At the r2SCAN+rVV10 level, Hg3BiI3 (Pm) shows a conventional cell volume (7 atoms) of 273.1 Å³. At the r²SCAN level, BaZnSn (Cmcm) shows a unit cell volume of 380.5 Å³ and a number of atoms in the cell of 12. At the vdW-DF2 level, half-Heusler YPtBi shows a conventional cell volume of 337.0 Å³ and a number of atoms in the cell of 12. At the WC level, ZrSi5C6 (P3m1) shows a cell volume (12 atoms) of 136.7 Å³. At the r2SCAN+SOC level, W3TaN4 (Pm) shows a unit-cell volume of 96.14 Å³ and a number of formula units Z of 1. According to r2SCAN+U, FeAl2O4 (Imma) has a unit cell volume (28 atoms) of 269.4 Å³. According to r²SCAN, LuMgTl (F-43m) has a volume of the conventional unit cell of 328.1 Å³, a number of atoms in the cell of 12 and a volume per atom of 27.34 Å³. At the GGA-PBE level, L12 HfRh3 shows a volume of the conventional unit cell of 61.33 Å³ and a number of atoms in the cell of 4. According to r²SCAN, SrB3C3 clathrate has a unit cell volume (14 atoms) of 115.8 Å³. At the GGA-PBEsol level, UBiTe (P4/nmm) shows a volume of the unit cell of 168.3 Å³ and a number of formula units Z of 2. At the rev-vdW-DF2 level, A15 V3Pd (Pm-3n) shows a volume of the conventional unit cell of 109.0 Å³, a number of atoms in the cell of 8 and a volume per atom of 13.63 Å³. At the r²SCAN level, LaRu2GeP (I4mm) shows a volume of the conventional unit cell (Z = 2) of 179.3 Å³ and a volume per atom of 17.93 Å³. According to GGA-PBEsol, KSbF6 (Fm-3m) has a unit cell volume of 740.9 Å³ and a number of atoms in the cell of 32. According to RPBE, SnPb2CGe2 (I-4m2) has a cell volume V (12 atoms) of 348.5 Å³ and a volume per atom of 29.04 Å³. According to AM05, NbAu2Zn3 (P4/mmm) has a cell volume (Z = 1) of 92.34 Å³. At the r²SCAN level, Ta2Fe7 (Fmmm) shows a volume of the conventional unit cell (36 atoms) of 464.0 Å³. At the GGA-PBEsol level, TaRu2In (Fm-3m) shows a conventional cell volume (Z = 4) of 250.2 Å³. At the r2SCAN+rVV10 level, Cs3Ba2Nb2O8 (Cmcm) shows a unit cell volume of 1356 Å³ and a number of formula units Z of 4. According to PET-OMAD-S (machine-learned potential), Ca3As2P (P-62m) has a unit cell volume of 297.1 Å³ and a number of atoms in the cell of 12. At the r²SCAN level, ZrCoNi4 (F-43m) shows a conventional cell volume (24 atoms) of 296.9 Å³. According to optB86b-vdW, Bi2MoO5Br2 (Amm2) has a volume of the conventional unit cell (Z = 2) of 400.4 Å³ and a volume per atom of 20.02 Å³. According to r²SCAN, Pd5Cu4 (I4/mmm) has a volume of the unit cell (18 atoms) of 243.1 Å³. According to DFT-LDA, In3BN4 (P-43m) has a volume of the conventional unit cell of 97.80 Å³, a number of formula units Z of 1 and a volume per atom of 12.22 Å³. According to MACE-MPA-0 (machine-learned potential), MgMn4O8 (F-43m) has a volume of the conventional unit cell of 607.4 Å³ and a number of atoms in the cell of 52. At the GGA-PBE level, zinc-blende HgTe shows a volume of the unit cell of 293.7 Å³ and a number of atoms in the cell of 8. At the r²SCAN level, Hf3TaN2 (Cmcm) shows a volume of the conventional unit cell (24 atoms) of 355.0 Å³. According to GGA-PBEsol, Pb4S2SeTe (P4mm) has a unit cell volume of 228.6 Å³ and a number of atoms in the cell of 8. According to r²SCAN, RbNa2PO4 (I-42m) has a unit-cell volume of 232.3 Å³ and a number of atoms in the cell of 16. At the SevenNet-l3i5 (machine-learned potential) level, SrPdGa3 (Cmcm) (remark: doubtful: it relaxed to a cell whose proportions differ from the given one's by over 8%) shows a unit-cell volume of 420.5 Å³, a number of formula units Z of 4 and a volume per atom of 21.03 Å³. At the rev-vdW-DF2 level, Na8Pd4TeS7 (P1) shows a unit cell volume of 416.0 Å³, a number of formula units Z of 1 and a volume per atom of 20.80 Å³. At the GGA-PBEsol level, CuAu-ordered InGaSb2 (P-4m2) shows a unit cell volume (4 atoms) of 126.2 Å³ and a volume per atom of 31.54 Å³. According to r²SCAN, Hf5Zr3N4 (Cm) has a cell volume of 380.0 Å³ and a number of formula units Z of 2.